When Ni₂SbTe (P6̄m2) is calculated with r²SCAN+rVV10, the magnetic moment is 0.00 μB/formula unit.
We ran r2SCAN on chromatite (calcium chromate(VI)) and found that its magnetic moment is 0.00 μB/formula unit.